DFT results

With r²SCAN, we obtain for Ca3Sr12Ba in P4/mmm an electrons per atom (filled shells, Ba 5p) of 6.0 and a band centre from the Fermi level (filled shells, Ba 5p) of -14.73 eV. With r²SCAN+rVV10, we obtain for a (100)-oriented surface of Ag3SbSe2S2 in C2 (terminated by Ag over Se) a surface energy of 0.34 J/m².